| formula | functional | E_f [eV atom⁻¹] | experiment |
|---|---|---|---|
| NiAs-type manganese bismuth | r²SCAN+rVV10 | -0.05 | formation enthalpy = -4.7 kcal/mol (298 K) |